Simulation summary

## Na3 Pa2 Te6 Tl1 (C2/m, no. 12)
r²SCAN+rVV10 results
electrons per atom (filled shells, Te 5s): 1.7
band centre from the valence band top (filled shells, Te 5s): -10.75 eV
electrons per atom (filled shells, Te 5p): 4.6
band centre from the valence band top (filled shells, Te 5p): -2.30 eV

## MnCrBr6 (C2/m)
r²SCAN+U+rVV10 results
electrons per atom (filled shells, Mn 3d): 5.2
band centre from the Fermi level (filled shells, Mn 3d): -3.95 eV
electrons per atom (filled shells, Cr 3d): 4.6
band centre from the Fermi level (filled shells, Cr 3d): -2.62 eV
electrons per atom (filled shells, Br 4p): 5.4
band centre from the Fermi level (filled shells, Br 4p): -2.25 eV

## Fe1 Ti5 Zn4 (P4/mmm, no. 123)
r2SCAN results
electrons per atom (filled shells, Ti 3d): 3.1
band centre from the Fermi level (filled shells, Ti 3d): -1.65 eV
electrons per atom (filled shells, Fe 3d): 6.9
band centre from the Fermi level (filled shells, Fe 3d): -2.14 eV
electrons per atom (filled shells, Zn 3d): 9.9
band centre from the Fermi level (filled shells, Zn 3d): -7.32 eV

## ordered Ba0.5Sr0.5Ge2 (Immm, no. 71)
r2SCAN results
electrons per atom (filled shells, Ba 5p): 6.0
band centre from the Fermi level (filled shells, Ba 5p): -13.71 eV
electrons per atom (filled shells, Ge 4s): 1.5
band centre from the Fermi level (filled shells, Ge 4s): -8.45 eV
electrons per atom (filled shells, Ge 4p): 3.1
band centre from the Fermi level (filled shells, Ge 4p): -2.88 eV

## C2H4AlCl4Cu (Pna2_1, no. 33)
r²SCAN+rVV10 results
electrons per atom (filled shells, Cl 3p): 5.5
band centre from the valence band top (filled shells, Cl 3p): -3.01 eV

## Ag1 Pt2 Zr2 (P4/mbm, no. 127)
r2SCAN results
electrons per atom (filled shells, Zr 4d): 3.0
band centre from the Fermi level (filled shells, Zr 4d): -2.84 eV
electrons per atom (filled shells, Pt 5d): 8.9
band centre from the Fermi level (filled shells, Pt 5d): -4.01 eV
electrons per atom (filled shells, Ag 4d): 9.8
band centre from the Fermi level (filled shells, Ag 4d): -4.78 eV

## Ba2 Ga1 O6 U1 (Fm-3m, no. 225)
r²SCAN+U results
electrons per atom (filled shells, Ba 5p): 5.9
band centre from the valence band top (filled shells, Ba 5p): -11.64 eV
electrons per atom (filled shells, Ga 4s): 0.6
band centre from the valence band top (filled shells, Ga 4s): -6.58 eV
electrons per atom (filled shells, Ga 4p): 0.8
band centre from the valence band top (filled shells, Ga 4p): -4.25 eV

## Sr2Pd3SnAs4 (P-4m2)
r2SCAN results
electrons per atom (filled shells, Pd 4d): 9.3
band centre from the Fermi level (filled shells, Pd 4d): -3.38 eV
electrons per atom (filled shells, Sn 5s): 1.5
band centre from the Fermi level (filled shells, Sn 5s): -7.40 eV
electrons per atom (filled shells, Sn 5p): 2.4
electrons per atom (filled shells, As 4s): 1.7

## La2 Sn7 Y1 (Cmmm, no. 65)
r2SCAN results
electrons per atom (filled shells, La 5d): 2.3
band centre from the Fermi level (filled shells, La 5d): -2.02 eV
electrons per atom (filled shells, La 4f): 0.1
band centre from the Fermi level (filled shells, La 4f): -1.38 eV
electrons per atom (filled shells, Y 4d): 2.3
band centre from the Fermi level (filled shells, Y 4d): -2.47 eV

## Al3 Ca1 Ni2 (P6/mmm, no. 191)
r2SCAN results
electrons per atom (filled shells, Ni 3d): 9.0
band centre from the Fermi level (filled shells, Ni 3d): -1.95 eV
electrons per atom (filled shells, Al 3p): 2.6
band centre from the Fermi level (filled shells, Al 3p): -3.27 eV

## CdMnH2Cl8 (C2/m)
r²SCAN+U+rVV10 results
electrons per atom (filled shells, Cl 3p): 5.4
band centre from the valence band top (filled shells, Cl 3p): -1.96 eV

## Ag2 Cs3 F9 Sc1 (P-3m1, no. 164)
r2SCAN results
electrons per atom (filled shells, Cs 5p): 5.9
band centre from the Fermi level (filled shells, Cs 5p): -6.86 eV
electrons per atom (filled shells, Ag 4d): 9.6
band centre from the Fermi level (filled shells, Ag 4d): -2.24 eV
electrons per atom (filled shells, Sc 3d): 1.0
band centre from the Fermi level (filled shells, Sc 3d): -4.65 eV

## Al2 Ga1 La1 Pt1 (I4mm, no. 107)
r2SCAN results
electrons per atom (filled shells, Ga 4s): 1.1
band centre from the Fermi level (filled shells, Ga 4s): -6.39 eV
electrons per atom (filled shells, Ga 4p): 2.3
band centre from the Fermi level (filled shells, Ga 4p): -2.59 eV
electrons per atom (filled shells, Al 3p): 2.0
band centre from the Fermi level (filled shells, Al 3p): -3.38 eV

## Bi1 Se7 Sn4 (Cm, no. 8)
r²SCAN+rVV10 results
electrons per atom (filled shells, Bi 6s): 1.9
band centre from the Fermi level (filled shells, Bi 6s): -10.95 eV
electrons per atom (filled shells, Bi 6p): 2.3
electrons per atom (filled shells, Sn 5s): 1.7
band centre from the Fermi level (filled shells, Sn 5s): -6.55 eV
electrons per atom (filled shells, Sn 5p): 1.9

## La1 O6 Sr2 Ta1 (C2/m, no. 12)
r2SCAN results
electrons per atom (filled shells, La 5d): 1.2
band centre from the valence band top (filled shells, La 5d): -2.24 eV
electrons per atom (filled shells, La 4f): 0.3
band centre from the valence band top (filled shells, La 4f): -1.18 eV
electrons per atom (filled shells, Ta 5d): 2.3
band centre from the valence band top (filled shells, Ta 5d): -3.12 eV

## As3 Ca2 Pd2 Pt2 (I-4m2, no. 119)
r2SCAN results
electrons per atom (filled shells, Pd 4d): 9.3
band centre from the Fermi level (filled shells, Pd 4d): -3.07 eV
electrons per atom (filled shells, Pt 5d): 9.0
band centre from the Fermi level (filled shells, Pt 5d): -3.38 eV
electrons per atom (filled shells, As 4s): 1.7
band centre from the Fermi level (filled shells, As 4s): -11.86 eV

## Ca8AuGa2 (C2/m)
r2SCAN results
electrons per atom (filled shells, Au 5d): 9.8
band centre from the Fermi level (filled shells, Au 5d): -4.52 eV
electrons per atom (filled shells, Ga 4s): 1.7
band centre from the Fermi level (filled shells, Ga 4s): -5.67 eV
electrons per atom (filled shells, Ga 4p): 3.9
band centre from the Fermi level (filled shells, Ga 4p): -1.06 eV

## BiCrBO5 (C2/c)
r²SCAN+U results
electrons per atom (filled shells, Bi 6s): 1.8
band centre from the Fermi level (filled shells, Bi 6s): -8.65 eV
electrons per atom (filled shells, Bi 6p): 1.2
band centre from the Fermi level (filled shells, Bi 6p): -4.72 eV
electrons per atom (filled shells, Cr 3d): 4.0
band centre from the Fermi level (filled shells, Cr 3d): -3.50 eV

## Br7 Cd2 Cs2 K1 (I4/mmm, no. 139)
r²SCAN+rVV10 results
electrons per atom (filled shells, Br 4p): 5.7
band centre from the valence band top (filled shells, Br 4p): -1.24 eV

## Mg1 Ni2 O4 (Pmmn, no. 59)
r²SCAN+U results
electrons per atom (filled shells, Ni 3d): 8.1
band centre from the Fermi level (filled shells, Ni 3d): -3.89 eV
electrons per atom (filled shells, O 2p): 5.1
band centre from the Fermi level (filled shells, O 2p): -3.81 eV

## Cs2URu3O12 (R-3m)
r2SCAN results
electrons per atom (filled shells, Ru 4d): 5.5
band centre from the Fermi level (filled shells, Ru 4d): -4.43 eV
electrons per atom (filled shells, O 2p): 4.7
band centre from the Fermi level (filled shells, O 2p): -3.14 eV

## YPd4CuSn2 (R-3m)
r2SCAN results
electrons per atom (filled shells, Y 4d): 2.0
band centre from the Fermi level (filled shells, Y 4d): -2.95 eV
electrons per atom (filled shells, Pd 4d): 9.4
band centre from the Fermi level (filled shells, Pd 4d): -3.38 eV
electrons per atom (filled shells, Cu 3d): 9.8
band centre from the Fermi level (filled shells, Cu 3d): -2.50 eV

## Al5 Cu1 Ni4 (P4/mmm, no. 123)
r2SCAN results
electrons per atom (filled shells, Ni 3d): 9.0
band centre from the Fermi level (filled shells, Ni 3d): -2.43 eV
electrons per atom (filled shells, Cu 3d): 9.7
band centre from the Fermi level (filled shells, Cu 3d): -4.24 eV
electrons per atom (filled shells, Al 3p): 2.4
band centre from the Fermi level (filled shells, Al 3p): -4.61 eV

## As1 Au1 Te1 (P-1, no. 2)
r²SCAN+rVV10 results
electrons per atom (filled shells, Au 5d): 9.5
band centre from the Fermi level (filled shells, Au 5d): -4.90 eV
electrons per atom (filled shells, As 4s): 1.8
band centre from the Fermi level (filled shells, As 4s): -11.22 eV
electrons per atom (filled shells, As 4p): 3.4
band centre from the Fermi level (filled shells, As 4p): -3.92 eV